r²SCAN run on Y3Cu4Si4 (space group Immm) finished: reflectance (λ = 450 nm) = 47 %, reflectance (λ = 550 nm) = 46 %, reflectance (λ = 633 nm) = 49 %, reflectance (λ = 650 nm) = 50 %